Simulation summary

compound & space group & method & result \\
\hline
In2SiS3 & P-1 & r2SCAN+rVV10 & mean Bader basin volume (In) 28.1 Å³; mean Bader basin volume (Si) 5.6 Å³; mean Bader basin volume (S) 29.5 Å³ \\
monoclinic Rb$_2$InGe$_4$As$_7$ & #8 & r2SCAN+rVV10 & net magnetic moment 0.0 μB/atom \\
monoclinic RbBiO$_2$ & #15 & hybrid DFT (HSE06) & computed band gap 3.1 eV \\
orthorhombic CuSnAs$_2$ & #31 & hybrid DFT (HSE06) & computed band gap 0.0 eV \\